First-principles data

Within AFQMC on cohesion (with the RPA's size correction), Li4Sr3Si2N6 [C2/m] is found to have an auxiliary-field QMC cohesive energy E_coh of 4.411 eV atom⁻¹ and a correlation fraction of the cohesive energy (E_coh^corr/E_coh) of 43 %.